double perovskite Cs2NaFeCl6 was studied in AM05 (remark: in its own antiferromagnetic order), where its magnetic moment equals 0.00 μB/formula unit.
PbPoF6 in Fm-3m was studied in r²SCAN+rVV10, where its magnetic moment equals 0.00 μB/formula unit.
AlTaO4 in I-4m2 was studied in r2SCAN meta-GGA, where its magnetic moment equals 0.00 μB/formula unit.
Within r2SCAN meta-GGA, PbFe2SnO6 in Pmn21 (remark: not the ground state) is found to have a magnetic moment of 9.99 μB/formula unit.
Within r2SCAN meta-GGA, Ag2HgF5 in C2/c is found to have a magnetic moment of 0.00 μB/formula unit.
MnSSe in P2/m was studied in DFT-LDA (remark: another spin order may be lower), where its magnetic moment equals 2.61 μB/formula unit.
Within r2SCAN meta-GGA, Sr3InNiO6 in R-3c is found to have a magnetic moment of 1.00 μB/formula unit.
A15 Nb3Ir was studied in PBE+D3, where its magnetic moment equals 0.00 μB/formula unit.
Within r²SCAN+U, Rb2Pu2Br7 in Cmmm is found to have a magnetic moment of 11.0 μB/formula unit.
Within GAM, U2Pd2Sn in P4/mbm (remark: other calculations of this phase find no net moment) is found to have a magnetic moment of 5.82 μB/formula unit.
Within r²SCAN+U, FeVF6 in R-3 is found to have a magnetic moment of 3.00 μB/formula unit.
Within r2SCAN meta-GGA, PbMn4Se2Te3 in I-4m2 (remark: another spin order may be lower) is found to have a magnetic moment of 20.0 μB/formula unit.